crystal & space group & case & theory & remark & result \\
\hline
LaAgTeS & R3̄m, #166 & - & r²SCAN+rVV10 and r²SCAN & - & electron Frohlich coupling 1.38; electron polaron binding 36 meV; electron polaron mass 1.1 m_e; hole Frohlich coupling 1.66; hole polaron binding 43 meV; mean longitudinal polar phonon 25 meV \\
LaAuTl₂ & I4/mmm, #139 & - & isotropic Eliashberg theory in PBEsol, with spin-orbit coupling & - & superconducting temperature by isotropic Eliashberg theory, with spin-orbit coupling 4.5 K \\
Y3As2Se & Immm & - & DFT-r2SCAN & - & plasma frequency 4.14 eV; rms Fermi velocity 7.89 ×10⁵ m/s; resistivity times mean free path 23.3 ×10⁻¹⁶ Ω m²; lowest plasma frequency 3.79 eV; highest plasma frequency 4.41 eV; resistivity times mean free path along best axis 21.2 ×10⁻¹⁶ Ω m² \\
A15 V₃Co & - & - & DFT-r2SCAN & - & unscreened plasma energy of free electrons 3.51 eV; lowest plasmon 11.18 eV; plasmonic quality −ε1/ε2 at 633 nm 0.27; sunlight absorbed by an opaque piece 31 %; daylight through a 10 nm film 10 %; mean interband ε2 from 800 to 2500 nm 71 \\
Ni₄Cd & I4/m, #87 & - & DFT-r2SCAN & - & volume 12.2 Å³/atom \\
CsBiBeS₃ & P2₁/m, #11 & - & DFT-HSE06 & - & calculated band gap 2.59 eV \\
CaAsP₂ & P1̄, #2 & - & DFT-HSE06 & - & magnetic moment 0.00 μB/atom \\
amorphous W63Ti19Al18 & - & - & DFT-r2SCAN & a learned potential made the glass; some cells are partly ordered; this method failed its lab check & total thermal conductivity (100 K) 1.87 W/(m K); total thermal conductivity (150 K) 2.66 W/(m K); total thermal conductivity (200 K) 3.42 W/(m K); total thermal conductivity (250 K) 4.17 W/(m K); total thermal conductivity (400 K) 6.42 W/(m K); total thermal conductivity (500 K) 7.95 W/(m K) \\
CaTa2O6 & C2/m & - & DFT-PBEsol & - & bulk modulus 104 GPa \\
PbB2Se4 & I422 & (100) surface, 7.4 Å film & GW (G0W0@r²SCAN) & - & calculated smallest direct gap 2.878 eV \\
Ti₂ON & P4/mmm, #123 & - & DFT-HSE06 & - & calculated band gap 0.00 eV \\
Ba2V3O9 & P21 & - & r²SCAN+U & - & vibrational free energy (50 K) 68 meV/atom; vibrational free energy (100 K) 65 meV/atom; vibrational free energy (200 K) 53 meV/atom; vibrational free energy (298 K) 34 meV/atom; vibrational free energy (600 K) -62 meV/atom; vibrational free energy (1000 K) -244 meV/atom \\